First-principles data

GGA-PBEsol predicts that orthorhombic Th2RuPdPb in Pmc2_1 has a cell volume of 229.6 Å³ and a number of atoms in the cell of 10. r²SCAN predicts that monoclinic Ta3VO8 in Cm has a cell volume of 313.9 Å³ and a number of formula units Z of 2. GGA-PBEsol gives AgCd2InSe4 in Fmm2 a cell volume of 888.8 Å³ and a number of atoms in the cell of 32. HSE predicts that orthorhombic RuZnCd5 in Immm has a cell volume (Z = 2) of 279.6 Å³ and a volume per atom of 19.97 Å³. r2SCAN+rVV10 gives trigonal Mg2In2Se5 in P-3m1 a cell volume of 230.0 Å³ and a number of formula units Z of 1. HISS gives hexagonal Nb4Cr3 in P6/mmm a cell volume (7 atoms) of 105.8 Å³. r²SCAN gives tetragonal RhCu2 in P4/nmm a cell volume of 73.98 Å³, a number of atoms in the cell of 6 and a volume per atom of 12.33 Å³. GGA-PBEsol gives MgCu4Zn2Ga in P4/mmm a cell volume (Z = 1) of 104.2 Å³.